DFT results

Task: estimate the the RPA on formation and cohesion (on r2SCAN's orbitals) result for 2H-WTe2 (P63/mmc).
Answer: cohesive energy in the random-phase approximation 4.44 eV per atom and formation energy from exact exchange plus RPA correlation (EXX+RPA) -0.15 eV per atom
Experiment gives WTe2 (Pmn21) a formation enthalpy of -38 kJ/mol (single crystal, 298.15 K, fluorine combustion calorimetry).